When Y4Ni3FeO12 in #2 is calculated with r2SCAN+U, the oxygen 2p occupation number per atom is 5.0 and the O 2p-band center vs. E_F (occupied states) is -3.05 eV.

We ran PBEsol on Li4SnSiS6 in P1 (+3% uniaxial strain along [100]) and found that its strong-absorption onset (α = 10 μm⁻¹) is 2.656 eV, its R(589 nm) is 19.76 %, its refractive index at 589 nm is 2.600, its k at 589 nm is 0.000, its refractive index at 193 nm is 2.218 and its k at 193 nm is 1.488.

We ran HSE06 on TaTiSi in #139 and found that its volume is 15.5 A^3/atom.

We ran r2SCAN + SOC on holes in LiSbS2 in #15 (remark: The undoped crystal's own electrons and holes change the coefficient by 10 μV/K or more up to 10¹⁸ per cm³ at 600 K and up to 10¹⁹ at 900 K, and the second set's often at heavier doping and lower temperature too. Those values hang on the gap, and on giving electrons and holes the same relaxation time. r2SCAN usually makes a gap too narrow. HSE06 gives these bands a gap of 0.92 eV) and found that its S at carrier concentration 1e+18 cm⁻³ and T = 300 K is 342 uV/K, its S at carrier concentration 1e+19 cm⁻³ and T = 300 K is 160 uV/K and its S at carrier concentration 1e+20 cm⁻³ and T = 300 K is 49 uV/K.